Calculated properties

Crystal & Space group & System & Functional & Energy margin of the class assignment at the G0W0 level [eV] & Signed inversion gap at the G0W0 level (negative when bands are inverted) [eV] \\
\hline
LaHfRh & Pnma & start: HSE06 & G0W0@HSE06 with spin-orbit coupling & 0.20 & 0.20 \\